{"compound": "Fe₂SrS₄", "space_group": "I4/m", "method": "DFT-PBEsol", "conduction-band effective mass [mₑ]": 1.75}
{"compound": "OsCs₂I₂Cl₄", "space_group": "I4/mmm", "method": "r2SCAN+rVV10", "conduction-band effective mass [mₑ]": 6.10}